We ran r²SCAN on Na2U2S5 (Cmce) and found that its nearest neighbours (U–S) is 2.70 Å and its nearest neighbours (Na–S) is 2.84 Å.
When AsBa2PPd6 (R-3m) is calculated with r²SCAN, the nearest neighbours (Pd–P) is 2.34 Å, the nearest neighbours (Pd–As) is 2.50 Å and the nearest neighbours (Ba–Pd) is 3.34 Å.
We ran r²SCAN on Cu2KP2Th (P-3m1) and found that its nearest neighbours (Cu–P) is 2.32 Å, its nearest neighbours (Th–Cu) is 3.03 Å and its nearest neighbours (K–P) is 3.44 Å.
When Mo9NiSi6 (I-42m) is calculated with r²SCAN, the nearest neighbours (Ni–Si) is 2.43 Å, the nearest neighbours (Mo–Ni) is 2.45 Å, the nearest neighbours (Si–Si) is 2.45 Å and the nearest neighbours (Mo–Si) is 2.53 Å.
We ran r²SCAN on ReB2-type RuB2 (P63/mmc) and found that its nearest neighbours (B–B) is 1.85 Å and its nearest neighbours (Ru–B) is 2.19 Å.
We ran r2SCAN+rVV10 on Tl3Dy2ErTe6 (C2/m) and found that its nearest neighbours (Er–Te) is 3.06 Å, its nearest neighbours (Dy–Te) is 3.08 Å and its nearest neighbours (Tl–Te) is 3.42 Å.
When Hf2Ni9Sc (R-3m) is calculated with r²SCAN, the nearest neighbours (Ni–Ni) is 2.36 Å, the nearest neighbours (Hf–Ni) is 2.70 Å and the nearest neighbours (Sc–Ni) is 2.76 Å.
When Ag2In3La3Pt (P-62m) is calculated with r²SCAN, the nearest neighbours (Pt–In) is 2.88 Å, the nearest neighbours (Ag–In) is 3.00 Å and the nearest neighbours (La–Pt) is 3.11 Å.